Computed values

Al5O3N3 [Pmm2] was studied in DFT-r2SCAN (remark: signs depend on the cell's orientation), where its piezoelectric strain coefficient (d15) equals 2.1 pC/N, its piezoelectric strain coefficient (d24) equals -10.8 pC/N, its piezoelectric strain coefficient (d31) equals 1.7 pC/N, its piezoelectric strain coefficient (d32) equals -2.0 pC/N and its piezoelectric strain coefficient (d33) equals -0.7 pC/N. Within DFT-r2SCAN, triclinic Ba2Ti11O24 [P1] (remark: signs depend on the cell's orientation) is found to have a piezoelectric strain coefficient (d21) of 1.8 pC/N, a piezoelectric strain coefficient (d22) of -2.6 pC/N, a piezoelectric strain coefficient (d23) of -0.2 pC/N, a piezoelectric strain coefficient (d24) of -2.7 pC/N, a piezoelectric strain coefficient (d25) of -3.3 pC/N and a piezoelectric strain coefficient (d26) of 7.9 pC/N. Li7NbO6 [R3] was studied in DFT-r2SCAN (remark: signs depend on the cell's orientation), where its piezoelectric strain coefficient (d11) equals 3.6 pC/N, its piezoelectric strain coefficient (d14) equals 1.5 pC/N, its piezoelectric strain coefficient (d15) equals -5.7 pC/N, its piezoelectric strain coefficient (d22) equals -4.9 pC/N, its piezoelectric strain coefficient (d31) equals -0.3 pC/N and its piezoelectric strain coefficient (d33) equals 0.1 pC/N. Within DFT-r2SCAN, Sr2InGaO5 [Cmc21] (remark: signs depend on the cell's orientation) is found to have a piezoelectric strain coefficient (d15) of 5.1 pC/N, a piezoelectric strain coefficient (d24) of -4.0 pC/N, a piezoelectric strain coefficient (d31) of 0.4 pC/N, a piezoelectric strain coefficient (d32) of -4.4 pC/N and a piezoelectric strain coefficient (d33) of 7.8 pC/N.